First-principles data

| Formula | Symmetry | Theory | Monolayer thickness between outermost atomic centers [Å] | Stacking period per layer in the parent crystal [Å] | Nearest atom-pair distance across the interlayer gap [Å] |
|---|---|---|---|---|---|
| BaYGa | Cmcm, No. 63 | r2SCAN+rVV10 | 8.46 | 12.30 | 4.66 |